1. matlockite-type BiOCl: r2SCAN+rVV10 and r2SCAN electron Frohlich coupling 1.76, electron polaron binding 70 meV, electron polaron mass 0.50 m_e, hole Frohlich coupling 3.25, hole polaron binding 131 meV, hole polaron mass 2.6 m_e
2. TiK2F5 [Pnma]: r2SCAN+U shifted to the HSE06 gap refractive index at 589 nm (along a) 1.50, refractive index at 589 nm (along b) 1.46, refractive index at 589 nm (along c) 1.48
3. Bi2Ba5O2 [C2/m], p-type transport: r2SCAN+SOC (remark: The undoped crystal's own electrons and holes change the coefficient by 10 μV/K or more up to 10¹⁹ per cm³ at 900 K, and the second set's often at heavier doping and lower temperature too. Those values hang on the gap, and on giving electrons and holes the same relaxation time. r2SCAN usually makes a gap too narrow. HSE06 gives these bands a gap of 1.11 eV) highest power factor over relaxation time (300 K) 14 ×10¹⁰ W/(m K² s), highest power factor over relaxation time (600 K) 19 ×10¹⁰ W/(m K² s), highest power factor over relaxation time (900 K) 18 ×10¹⁰ W/(m K² s)
4. Fe4TiTa [F-43m]: GAM (remark: doubtful) lowest optical phonon at the zone centre (negative if imaginary) 146.6 cm⁻¹